{"formula": "C16H15Br3S2", "sg": "P-1", "xc": "r2SCAN+rVV10", "CBM effective mass [m_e]": 4.10}
{"formula": "SrMgAg5", "sg": "I-4m2", "xc": "HSE12s", "V/N [Å³ per atom]": 21.5}
{"formula": "In3Al2P3Sb2", "sg": "No. 160", "case": "(11-20) surface plane, film thickness 6.3 Å", "xc": "AM05", "calculated direct gap E_g,dir [eV]": 0.414}
{"formula": "Ta2FePdSn2", "sg": "No. 122", "xc": "DFT (r2SCAN)", "shear modulus μ [GPa]": 77.0, "elastic modulus [GPa]": 201, "Poisson coefficient": 0.30, "volumetric mass density [g/cm3]": 11.3, "inverse volume compressibility [GPa]": 171, "universal anisotropy factor A_U": 0.01}
{"formula": "Cd3In2Se6", "sg": "No. 146", "case": "gap: own", "xc": "MPB, on r2SCAN+rVV10", "shortest anomalous-dispersion wavelength λ_min of a waveguide [nm]": 1334}
{"formula": "AgAu2", "sg": "No. 71", "xc": "DFT (r2SCAN)", "DOS at E_F with SOC [per eV per atom]": 0.26}
{"formula": "orthorhombic YF3", "case": "Cu hopping between interstitial positions, q=+1", "xc": "DFT (r2SCAN)", "remark": "this method missed its lab check", "E_m along [0 1 0] [eV]": 0.71}
{"formula": "LiSi", "sg": "No. 88", "case": "electrons in the conduction band", "xc": "HSE06 + SOC", "Seebeck coefficient (1e+18 cm⁻³ doping, 300 K) [μV/K]": -451, "Seebeck coefficient (1e+19 cm⁻³ doping, 300 K) [μV/K]": -272, "Seebeck coefficient (1e+20 cm⁻³ doping, 300 K) [μV/K]": -117, "Seebeck coefficient (1e+21 cm⁻³ doping, 300 K) [μV/K]": -43}